DFT results

Formula; Symmetry; Functional; Result
CuZrTi₄; No. 123; LDA; "unit cell volume 96.40 Å³; number of formula units Z 1"
BiInAu; No. 186; HSE06; unit cell volume (6 atoms) 160.2 Å³
Cs2NaIrO6; Fm-3m; PBEsol; unit cell volume (40 atoms) 637.0 Å³
C1b RhMnSb; -; LAK; "unit cell volume 239.6 Å³; number of formula units Z 4"